First-principles data

Compound	Space group	Method	Conventional cell volume [Å³]	Number of atoms in the cell
Al4RhSrSi2	P4/mmm, No. 123	mBEEF	145.1	8
Bi2CdMgNaRb	Pmm2, No. 25	GAM	225.8	6